Simulation summary

C13H11CuN3O6 (P-1) by r²SCAN+rVV10 shifted to the HSE06 gap => refractive index at 589 nm (at 57° from a) 1.53, refractive index at 589 nm (at 36° from a) 1.91, refractive index at 589 nm (at 37° from c) 2.08